Calculated properties

Calculations on YCo5(10-10) (P6/mmm) on an yttrium disilicide (101) (I4_1/amd) substrate with r2SCAN+rVV10 yield a work per unit area to separate the interface into two free surfaces of 3.51 J m-2, a smallest cross-interface atomic separation of 2.21 Å and a work function of the film minus that of the substrate of 0.17 eV.
Calculations on I4/mmm WSi2(001) on Fm-3m VN(100) with r2SCAN+rVV10 yield a work per unit area to separate the interface into two free surfaces of 1.81 J m-2, a smallest cross-interface atomic separation of 1.79 Å and a work function of the film minus that of the substrate of 0.85 eV.
With r2SCAN+rVV10, we obtain for CuBS2(101) (I-42d) on a gadolinium orthogallate (100) (Pnma) substrate a work per unit area to separate the interface into two free surfaces of 1.11 J m-2, a smallest cross-interface atomic separation of 1.95 Å and an interfacial dipole of 0.61 eV.
Calculations on PrCd(100) (Pm-3m) on a zirconia(100) (P4_2/nmc) substrate with r2SCAN+rVV10 (remark: this method failed a lab check: work of separation) yield a work per unit area to separate the interface into two free surfaces of 1.63 J m-2.
With r2SCAN+rVV10, we obtain for P63/mmc Lu(0001) on Fm-3m Rb2O(111) (remark: this method failed a lab check: work of separation) a work per unit area to separate the interface into two free surfaces of 0.319 J m-2.
Calculations on platinum(100) (Fm-3m) on a strontium titanate (100) (Pm-3m) substrate with r2SCAN+rVV10 (remark: this method failed a lab check: work of separation) yield a work per unit area to separate the interface into two free surfaces of 2.02 J m-2.
With r2SCAN+rVV10, we obtain for Pt(111) on BaO(110) (rock salt structure) (remark: this method failed a lab check: a work of adhesion's change between two substrates) a reversible work per unit area to separate the interface into two free surfaces of 1.45 J m-2, a metal–substrate work of adhesion Wa (not exceeding 2σ_metal) of 1.45 J m-2 and a θc of 108 degrees.
With r2SCAN+rVV10, we obtain for P-6m2 NbN(10-10) on R-3m LaCuO2(01-12), fit 2 (remark: this method failed a lab check: work of separation) a work per unit area to separate the interface into two free surfaces of 1.07 J m-2.
With r2SCAN+rVV10, we obtain for F-43m SiC(110) on R-3 Ba2BiSbO6(11-20), fit 2 a work per unit area to separate the interface into two free surfaces of 2.02 J m-2, a smallest cross-interface atomic separation of 1.64 Å and an interfacial dipole of 0.977 eV.
Calculations on thorium dioxide (110) (Fm-3m) on a tungsten disulfide (0001) (P6_3/mmc) substrate with r2SCAN+rVV10 yield a work per unit area to separate the interface into two free surfaces of 0.453 J m-2, a smallest cross-interface atomic separation of 3.11 Å and an interfacial dipole of -0.371 eV.
Calculations on Bi2Se3O10(100) (C2/c) on an antimony trisulfide (101) (Pnma) substrate with r2SCAN+rVV10 yield a work per unit area to separate the interface into two free surfaces of 0.34 J m-2, a smallest cross-interface atomic separation of 2.70 Å and an interfacial dipole of 0.80 eV.
Calculations on indium(101) (I4/mmm) on a magnesium diboride (10-11) (P6/mmm) substrate with r2SCAN+rVV10 yield a work per unit area to separate the interface into two free surfaces of 1.44 J m-2, a smallest cross-interface atomic separation of 2.40 Å and a work function of the film minus that of the substrate of 0.425 eV.
Calculations on P-3m1 CaZn2As2(10-11) on Cmme Pb2OClF(010) with r2SCAN+rVV10 yield a work per unit area to separate the interface into two free surfaces of 0.369 J m-2, a smallest cross-interface atomic separation of 2.50 Å and an interfacial dipole of 0.0637 eV.
Calculations on nickel monoaluminide (110) (Pm-3m) on a Bi2In4S9(001) (P2_1/m) substrate with r2SCAN+rVV10 (remark: this method failed a lab check: work of separation) yield a work per unit area to separate the interface into two free surfaces of 1.15 J m-2.
Calculations on calcium pyroniobate (110) (Fd-3m) on a NbRuSb(110) (F-43m) substrate with r2SCAN+rVV10 yield a work per unit area to separate the interface into two free surfaces of 1.06 J m-2 and a smallest cross-interface atomic separation of 1.94 Å.
With r2SCAN+rVV10, we obtain for DyNiSb(110) (F-43m) on a gallium arsenide (110) (F-43m) substrate a work per unit area to separate the interface into two free surfaces of 1.37 J m-2, a smallest cross-interface atomic separation of 2.39 Å and an interfacial dipole of -0.946 eV.
With r2SCAN+rVV10, we obtain for YNi2(110) (Fd-3m) on a scandium aluminate (100) (Pnma) substrate (remark: this method failed a lab check: work of separation) a work per unit area to separate the interface into two free surfaces of 2.29 J m-2.
Calculations on Ti2AlN(0001) (P6_3/mmc) on a dicobalt silicide (100) (Pnma) substrate with r2SCAN+rVV10 yield a work per unit area to separate the interface into two free surfaces of 5.47 J m-2, a smallest cross-interface atomic separation of 2.15 Å and a work function of the film minus that of the substrate of 0.82 eV.
Calculations on barium hexafluorosilicate (10-10) (R-3m) on a mercuric iodide (001) (P4_2/nmc) substrate with r2SCAN+rVV10 yield a work per unit area to separate the interface into two free surfaces of 0.14 J m-2, a smallest cross-interface atomic separation of 3.13 Å and an interfacial dipole of 0.12 eV.
Calculations on tin(100) (I4_1/amd) on a lithium(110) (Im-3m) substrate with r2SCAN+rVV10 yield a work per unit area to separate the interface into two free surfaces of 1.61 J m-2, a smallest cross-interface atomic separation of 2.76 Å and a work function of the film minus that of the substrate of 0.903 eV.
Calculations on lead selenide (100) (Fm-3m) on a CaAgAs(10-10) (P-62m) substrate, lattice match 2 with r2SCAN+rVV10 yield a work per unit area to separate the interface into two free surfaces of 1.03 J m-2, a smallest cross-interface atomic separation of 2.70 Å and an interfacial dipole of -0.161 eV.
Calculations on Pm-3m TbHg(100) on F-43m ZnSe(100) with r2SCAN+rVV10 (remark: this method failed a lab check: work of separation) yield a work per unit area to separate the interface into two free surfaces of 2.64 J m-2.
Calculations on beryllium(10-10) (P6_3/mmc) on a titanium monosilicide (001) (Pnma) substrate, lattice match 3 with r2SCAN+rVV10 yield a work per unit area to separate the interface into two free surfaces of 3.31 J m-2, a smallest cross-interface atomic separation of 2.13 Å and a work function of the film minus that of the substrate of 0.680 eV.
Calculations on YZn(100) (Pm-3m) on a Pd3B(001) (Pnma) substrate, lattice match 2 with r2SCAN+rVV10 yield a work per unit area to separate the interface into two free surfaces of 3.41 J m-2, a smallest cross-interface atomic separation of 2.51 Å and a work function of the film minus that of the substrate of -1.80 eV.
With r2SCAN+rVV10, we obtain for the BaO-ended barium stannate (001)/Cu3Au(111) interface (remark: this method failed a lab check: a work of adhesion's change between two substrates) a reversible work per unit area to separate the interface into two free surfaces of 0.86 J m-2, a metal–substrate work of adhesion Wa (not exceeding 2σ_metal) of 0.86 J m-2 and a θc of 118 degrees.
Calculations on cesium hydride (100) (Fm-3m) on a barium hexafluorotitanate (11-20) (R-3m) substrate with r2SCAN+rVV10 yield a work per unit area to separate the interface into two free surfaces of 0.20 J m-2, a smallest cross-interface atomic separation of 2.99 Å and an interfacial dipole of -1.24 eV.
With r2SCAN+rVV10, we obtain for lead(110) (Fm-3m) on a LiPb(01-12) (R-3m) substrate a work per unit area to separate the interface into two free surfaces of 0.896 J m-2, a smallest cross-interface atomic separation of 3.06 Å and a work function of the film minus that of the substrate of 0.0463 eV.
With r2SCAN+rVV10, we obtain for carbon(100) (Fd-3m) on a potassium iodide (100) (Fm-3m) substrate a work per unit area to separate the interface into two free surfaces of 0.365 J m-2, a smallest cross-interface atomic separation of 3.38 Å and an interfacial dipole of 0.675 eV.
With r2SCAN+rVV10, we obtain for Pm-3m Mg3NF3(100) on P21/c As2Se3(010) a work per unit area to separate the interface into two free surfaces of 0.444 J m-2, a smallest cross-interface atomic separation of 2.83 Å and an interfacial dipole of -0.413 eV.
With r2SCAN+rVV10, we obtain for titanium disilicide (010) (Fddd) on a cesium(110) (Im-3m) substrate a work per unit area to separate the interface into two free surfaces of 0.849 J m-2, a smallest cross-interface atomic separation of 3.45 Å and a work function of the film minus that of the substrate of 2.11 eV.
With r2SCAN+rVV10, we obtain for Pm-3m FeCo(110) on Pnma MoO3(100) (remark: this method failed a lab check: work of separation) a work per unit area to separate the interface into two free surfaces of 1.75 J m-2.
With r2SCAN+rVV10, we obtain for RbLuSe2(10-11) (R-3m) on a lanthanum oxychloride (001) (P4/nmm) substrate, lattice match 2 a work per unit area to separate the interface into two free surfaces of 0.263 J m-2, a smallest cross-interface atomic separation of 2.92 Å and an interfacial dipole of -1.11 eV.